Calculated properties

r2SCAN+rVV10 gives lanthanum tantalum sulfide (LaTaS4) (I41/amd) a cohesive energy including spin-orbit coupling of 5.67 eV/atom.

r2SCAN+rVV10 predicts that an amorphous solid of 10.6% BaO, 42.3% Bi2O3, 47.1% SiO2 by moles (remark: a learned potential made the glass; this method failed its lab check; its conductivities tend to be low) has a 600 K thermal conductivity by the Allen-Feldman (AF) method of 0.510 W/(m K).

r²SCAN gives barium scandium fluoride (BaSc2F8) (C2) a Kurtz–Perry effective second-harmonic generation coefficient dKP of 0.41 pm/V, a d_max for E(2ω) ∥ E(ω) of 0.63 pm/V and a Miller's rule coefficient Δ of 0.175 pm/V.

r²SCAN predicts that scandium silicide (Sc3Si2) (P4/mbm) has an average volume per atom of 19.4 A^3/atom.